We ran Boltzmann equation in r2SCAN, with Si's mass set to 65.4 on ZnSiN2 (space group I-42d) (temperature: 300, mass of: Si, mass: 65.4) and found that its share of the lattice thermal conductivity that is tunnelling between modes at 300 K by the Boltzmann equation in r2SCAN, with one element's mass changed is 0.41 %, its share of the heat-carrying phonons' scattering that is by four-phonon collisions at 300 K by the Boltzmann equation in r2SCAN, with one element's mass changed is 3.2 %, its free path beyond which half of the heat is carried at 300 K by the Boltzmann equation in r2SCAN, with one element's mass changed is 336.3 nm, its lattice thermal conductivity along a at 300 K by the Boltzmann equation in r2SCAN, with one element's mass changed is 57.74 W/(m K), its lattice thermal conductivity along b at 300 K by the Boltzmann equation in r2SCAN, with one element's mass changed is 57.74 W/(m K) and its lattice thermal conductivity along c at 300 K by the Boltzmann equation in r2SCAN, with one element's mass changed is 65.46 W/(m K).